Computed values

With r2SCAN, we obtain for Mg5CdO6 (space group C2/m) a volume of the conventional unit cell (Z = 2) of 240.0 Å³.
With r2SCAN+rVV10, we obtain for wurtzite InN (space group P63mc) a unit cell volume of 62.09 Å³ and a number of formula units Z of 2.
With r2SCAN, we obtain for GdRh3PdPb (space group R3m) a cell volume (hexagonal axes) of 327.4 Å³, a number of formula units Z of 3 and a volume per atom of 18.19 Å³.
Calculations on CrPdAg2 (space group No. 123) with HSE06 yield a unit cell volume (4 atoms) of 66.48 Å³ and a volume per atom of 16.62 Å³.
Calculations on orthorhombic GeS2 (space group Fdd2) with PBE (remark: it relaxed far from the starting structure) yield a cell volume V of 2135 Å³, a number of formula units Z of 24 and a volume per atom of 29.65 Å³.
Calculations on NaAg2GaCl6 (space group No. 146) with r2SCAN+SOC yield a unit cell volume (hexagonal axes, Z = 3) of 683.3 Å³.
Calculations on CsCu2Br3 (space group No. 63) with r2SCAN yield a unit-cell volume of 704.6 Å³ and a number of atoms in the cell of 24.
With PET-OMat-S (machine-learned potential), we obtain for Ga2AlNAs2 (space group No. 8) a volume of the unit cell of 234.4 Å³, a number of formula units Z of 2 and a volume per atom of 19.53 Å³.